Calculated properties

- Sc4MgPbRb6S12 (#2): HSE06 hybrid DFT unit cell volume (Z = 1) 594.5 Å³
- Li2AgAl (F-43m): HSE06 hybrid DFT unit cell volume (Z = 4) 249.5 Å³
- ScZrP (Pnma): r2SCAN meta-GGA volume of the conventional unit cell 219.1 Å³, number of atoms in the cell 12
- Ti3TaNb2GeSi2 (Amm2): r2SCAN meta-GGA conventional cell volume (Z = 2) 287.8 Å³
- A-type lutetium(III) oxide (#164): vdW-DF-C09 cell volume V (Z = 1) 63.01 Å³
- Na2LiGaF6 (Fm-3m): r2SCAN meta-GGA cell volume (Z = 4) 446.4 Å³
- MnP-type nickel monosilicide: r2SCAN meta-GGA unit cell volume 95.36 Å³, number of atoms in the cell 8, volume per atom 11.92 Å³
- potassium tetrahydrogallate (KGaH4) (#216): HISS conventional cell volume (24 atoms) 393.5 Å³
- InSnAu2Sb (#156): DFT (PBEsol) cell volume (5 atoms) 119.3 Å³, volume per atom 23.86 Å³
- BiPd3Te3 (P3m1): r²SCAN+rVV10 cell volume V (Z = 1) 161.7 Å³
- Ga21Rh4 (#64): r2SCAN meta-GGA unit cell volume (Z = 4) 1668 Å³
- Si2GeSn (#156): DFT (PBEsol) unit cell volume 96.02 Å³, number of formula units Z 1, volume per atom 24.00 Å³
- Mn8BeSiB10O24Te2 (#81): r²SCAN+U cell volume V (46 atoms) 513.4 Å³
- Hf2ZrWN4 (P2/m): DFT (PBEsol) volume of the conventional unit cell (Z = 1) 88.59 Å³
- Hf2InAuO6 (#123): DFT (PBE) volume of the unit cell 135.3 Å³, number of atoms in the cell 10
- RbGeBO4 (#159): DFT (PBE) conventional cell volume (14 atoms) 188.6 Å³